First-principles data

According to r2SCAN meta-GGA, W7NbO24 (space group #1) (remark: the magnetic order is undecided) has a site magnetic moment (max.) of 0.10 μ_B, a magnetic polarization J of 0.02 T, an absolute value of the spin polarization at EF of 56 % and an energy change from FM to the most stable non-FM ordering of 1 meV per magnetic atom.
At the r2SCAN meta-GGA level, RuLi2O3 (space group #15) shows a site magnetic moment (max.) of 1.15 μ_B, a magnetic polarization J of 0.44 T, an absolute value of the spin polarization at EF of 100 % and an energy change from FM to the most stable non-FM ordering of 6 meV per magnetic atom.